Calculated properties

CSnY3 in Pm-3m, #221; GGA-PBEsol; cell volume (Z = 1) 112.9 Å³
BiCl$_6$Fr$_2$Rb in No. 14; r2SCAN+rVV10; cell volume V (20 atoms) 739.4 Å³
AuGe$_4$La$_2$Rh$_3$ in No. 115; r²SCAN; cell volume V (10 atoms) 191.9 Å³; volume per atom 19.19 Å³
InOSc in No. 166; r²SCAN; cell volume (hexagonal axes) 317.4 Å³; number of atoms in the cell 18
O$_{10}$P$_2$TaV in No. 38; CHGNet 0.3.0 (machine-learned potential); unit cell volume (28 atoms) 384.9 Å³; volume per atom 13.75 Å³
AlCu in No. 131; AM05; volume of the unit cell 104.4 Å³; number of formula units Z 4
Li$_2$O$_6$TeTi in No. 146; r²SCAN; volume of the unit cell (hexagonal axes) 319.1 Å³; number of formula units Z 3; volume per atom 10.64 Å³
RbBaHgBi in F-43m; TM; unit-cell volume (Z = 4) 600.0 Å³